We ran r²SCAN with HSE06 band edges on interstitial Co in C (space group Fd-3m) and found that its unpaired electron number in the q = +2 state is 1, its unpaired electron number in the q = +1 state is 2, its unpaired electron number in the q = 0 state is 1 and its unpaired electron number in the q = -1 state is 0.00.